First-principles data

Within r²SCAN, Rh3In4 (R-3m) is found to have a mean Bader basin volume (Rh) of 19.1 Å³ and a mean Bader basin volume (In) of 17.7 Å³.
monoclinic Mn₂ZnGa₂ (C2/m) was studied in r²SCAN, where its mean Bader basin volume (Mn) equals 13.5 Å³, its mean Bader basin volume (Zn) equals 16.3 Å³ and its mean Bader basin volume (Ga) equals 17.4 Å³.
La5Ge2Sb2 (Cmce) was studied in r2SCAN+rVV10, where its states at Fermi level with spin-orbit coupling equals 0.73 per eV per atom.
A pair made of a nitrogen-on-oxygen substitution and a nitrogen-on-oxygen substitution in cubic Sc₂O₃ was studied in r²SCAN (remark: the host may rearrange around N_O–N_O(+4)), where its binding energy (positive if they attract) (N_O(+2) + N_O(+2) → N_O–N_O(+4)) equals 3.04 eV.
monoclinic Ta₂RuPd₆ (C2/m) was studied in r²SCAN, where its plasma frequency equals 3.47 eV, its rms Fermi velocity equals 3.10 ×10⁵ m/s, its resistivity times mean free path equals 14.2 ×10⁻¹⁶ Ω m², its lowest plasma frequency equals 3.09 eV, its highest plasma frequency equals 3.65 eV and its resistivity times mean free path along best axis equals 12.8 ×10⁻¹⁶ Ω m².
tetragonal Sr₄La₂Sb₃O₂ (I4/mmm) was studied in r2SCAN+rVV10, where its mean Bader charge (Sr) equals 1.40 e, its mean Bader charge (La) equals 1.64 e, its mean Bader charge (Sb) equals -1.98 e and its mean Bader charge (O) equals -1.47 e.
zinc-blende MgTe (-3.6% uniaxial deformation along [001]) was studied in PBEsol on HSE06 bands + SOC, where its electron mobility at 300 K (mean over directions) equals 440.7 cm²/(V s), its electron mobility at 300 K (along the stress) equals 435.3 cm²/(V s), its electron mobility at 300 K (across the stress, on average) equals 443.4 cm²/(V s), its hole mobility at 300 K (mean over directions) equals 46.34 cm²/(V s), its hole mobility at 300 K (along the stress) equals 60.70 cm²/(V s) and its hole mobility at 300 K (across the stress, on average) equals 39.16 cm²/(V s).
cubic TiPdPtGa (F-43m) was studied in r²SCAN, where its permittivity at 633 nm (ε1) equals 4.9 and its permittivity at 633 nm (ε2) equals 17.
A neutral Ca vacancy in Ca4PtGa3 (Pmm2) (Ca-rich) was studied in r²SCAN, where its defect formation energy equals 1.79 eV.
Within r2SCAN+rVV10, monoclinic AmBr₂F (Cm) is found to have a mean electron mass of 17.00 electron masses.
Within r²SCAN, orthorhombic VFeNiRh (Pmmm) (remark: metallic, and in good metals electrons carry most of the heat) is found to have a bulk over shear modulus of 1.78, a longitudinal sound speed of 6.26 km/s, a transverse sound speed of 3.55 km/s, a mean sound speed of 3.94 km/s, a Debye temperature of 508 K and a minimum lattice thermal conductivity of 1.4 W/(m K).
orthorhombic Sc₃NiC₄ (Immm) was studied in r²SCAN, where its width of hyperbolic range equals 0.23 eV and its mean interband ε2 from 800 to 2500 nm equals 25.
Within GW (G₀W₀@r2SCAN), tetragonal Ag₂ZnSiTe₄ (I-4) is found to have a theoretical band gap of 1.68 eV.
Within r2SCAN+rVV10, rhombohedral SrThAsP (R3m) is found to have a net moment of 0.00 μB per atom.
Within r2SCAN+rVV10, monoclinic TiGeTe₆ (C2/m) is found to have a highest phonon frequency of 294 cm-1, a mean phonon frequency of 122 cm-1, a Debye temperature of the mean phonon frequency of 233 K, a widest phonon gap of 17 cm-1, a zero point energy of 22.6 meV/atom and an isochoric specific heat at 298 K of 0.217 J/(g K).
monoclinic Cu₄CdSn (C2/m) was studied in PET-MAD-S 1.6 (machine-learned potential), where its shear modulus (Hill average) equals 35.04 GPa, its Young's modulus (Hill average) equals 94.65 GPa, its Poisson's ratio (Hill average) equals 0.351, its longitudinal speed of sound in a polycrystal equals 4.085 km/s, its transverse speed of sound in a polycrystal equals 1.959 km/s and its elastic Debye temperature equals 267.6 K.
tetragonal SrIr₂GaSi (P4/nmm) was studied in r²SCAN, where its electrons per atom (filled shells, Si 3p) equals 2.9 and its band centre from the Fermi level (filled shells, Si 3p) equals -4.28 eV.
monoclinic Cu₂CdTe₃O₈Cl₂ (P2/c) was studied in r2SCAN+U+rVV10, where its energy above hull equals 5 meV/atom, its density equals 5.20 g/cm³ and its formation energy with spin-orbit coupling equals -1.107 eV/atom.
Within r2SCAN+rVV10, trigonal Ba₃As₂S₈ (P-3m1) is found to have a shear modulus of 20.0 GPa, a Young's modulus of 51.2 GPa, a Poisson ratio of 0.28, a density of 3.95 g/cm³, a hydrostatic bulk modulus of 38.1 GPa and a universal anisotropy index of 0.67.
tetragonal ordered SrAu₂In₀.₅Al₁.₅ (P-4m2) was studied in r²SCAN, where its electrons per atom (filled shells, Au 5d) equals 9.6, its band centre from the Fermi level (filled shells, Au 5d) equals -5.19 eV, its electrons per atom (filled shells, In 5s) equals 1.3, its band centre from the Fermi level (filled shells, In 5s) equals -5.74 eV, its electrons per atom (filled shells, In 5p) equals 2.5 and its band centre from the Fermi level (filled shells, In 5p) equals -2.98 eV.
I4/mcm CuAl2(101) on Pm-3m Ca3BiN(100) was studied in r2SCAN+rVV10 (remark: this method failed a lab check: work of separation), where its work of separation equals 1.58 J/m².
Within r2SCAN+U, monoclinic Ba₂Fe₃F₁₀ (P2₁/c) is found to have an elastic constant (C44) of 29.1 GPa, an elastic constant (C55) of 22.4 GPa, an elastic constant (C66) of 31.1 GPa, an elastic constant (C15) of -4.3 GPa, an elastic constant (C25) of -2.6 GPa and an elastic constant (C35) of -8.1 GPa.
Within HSE06, NpCuSbO (P4/nmm) (+3.6% shear strain between [110] and [001]) is found to have a largest spin moment on one atom of 3.382 μB.
Within r²SCAN, TiAlGe (Cmcm) is found to have a nearest neighbours (Al–Al) of 2.65 Å and a nearest neighbours (Ti–Ge) of 2.65 Å.
A fluorine-on-tellurium substitution in orthorhombic Ag₂SnTeSe₂ (Cmc2₁) was studied in r2SCAN+rVV10 with HSE06 band edges, where its transition level above valence band (+1/-1) equals 0.24 eV and its transition level below conduction band (+1/-1) equals 0.50 eV.
Hf(0001) on Li2O(111) (antifluorite structure) was studied in r2SCAN+rVV10 (remark: this method failed a lab check: a work of adhesion's change between two substrates), where its work of separation equals 0.81 J/m², its work of adhesion (at most twice the metal's surface energy) equals 0.81 J/m² and its contact angle equals 129 degrees.
Within r²SCAN, SrSi(PO4)2 (C2/m) is found to have an energy of formation of -2.82 eV per atom.
Within r2SCAN+rVV10, a-Ge₄₄Se₃₃Si₂₃ (remark: a learned potential made the glass; this method failed its lab check; its conductivities tend to be low) is found to have a Allen-Feldman thermal conductivity at 300 K of 0.248 W/(m K) and a thermal diffusivity at 300 K of 0.164 mm²/s.
Within r2SCAN+rVV10, tetragonal La₄HfAs₅ (I4) is found to have a colour CIELAB (L*) of 67, a colour CIELAB (a*) of 0.00, a colour CIELAB (b*) of -1 and a colour CIELAB (C*) of 1.
Within r2SCAN+rVV10 with HSE06 band edges, a chromium-on-indium substitution in orthorhombic Ba₂InSbSe₅ (Cmc2₁) (growth conditions most conducive to defect formation) (remark: further charges may be stable; By its imaginary polar vibration the perfect crystal would distort at 0 K, and these numbers are for the undistorted form) is found to have a formation energy with Fermi level in mid gap of 0.97 eV.
Ba2CuMoO6 (Cmc21) was studied in r2SCAN+U, where its density equals 6.30 g/cm³ and its energy above competing phases equals 34 meV/atom.
Within r2SCAN+rVV10, CuFe2GaTe4 (I-42m) is found to have a bulk modulus of 53 GPa.